Computed values

formula & space group & theory & remark & result \\
\hline
WMoNiAl & F-43m & HSE06 & - & conventional cell volume (Z = 4) 225.5 Å³ \\
Ni$_{2}$Ge$_{3}$ & P-3m1 & WC & doubtful: it relaxed to a cell whose proportions differ from the given one's by over 8% & cell volume V (5 atoms) 72.62 Å³; volume per atom 14.52 Å³ \\